Zr2Pt2Ag in P4/mbm was studied in DFT (r2SCAN), where its bulk modulus K equals 158 GPa.
Tm2ReC2 in Pnma was studied in DFT (r2SCAN), where its bulk modulus K equals 140 GPa.
monoclinic Nb12WO33 was studied in DFT (r2SCAN), where its bulk modulus K equals 170 GPa.
Within EAM (force field), Ti3MoCu2 in P-3m1 is found to have a bulk modulus K of 113 GPa.
Within DFT (r2SCAN), La5Ru3Ge2 in I213 is found to have a bulk modulus K of 79 GPa.
Within DFT (r2SCAN), Nd2Re3B6 in C2/c is found to have a bulk modulus K of 225 GPa.
Within DFT (r2SCAN), CaScSn in P4/nmm is found to have a bulk modulus K of 47 GPa.
ordered ZnTe0.5S0.5 in P-4m2 was studied in DFT (r2SCAN), where its bulk modulus K equals 61 GPa.
ordered CrAs0.5P0.5 in Pmmn was studied in DFT (r2SCAN), where its bulk modulus K equals 106 GPa.
Within r2SCAN+rVV10, AgBS2 in C2/c is found to have a bulk modulus K of 36 GPa.
Hf2Co2Zn in Immm was studied in DFT (r2SCAN), where its bulk modulus K equals 155 GPa.
Pd8Au in I4/mmm was studied in DFT (r2SCAN), where its bulk modulus K equals 180 GPa.
MnFe5Al6 in P4/mmm was studied in DFT (r2SCAN), where its bulk modulus K equals 133 GPa.
Within DFT (PBEsol), Ba2SrNa in P4mm is found to have a bulk modulus K of 9 GPa.
Ta6Ru6AsTe23 in Cm was studied in DFT (r2SCAN), where its bulk modulus K equals 26 GPa.
Within DFT (r2SCAN), BaB4O6F2 in P21/c is found to have a bulk modulus K of 50 GPa.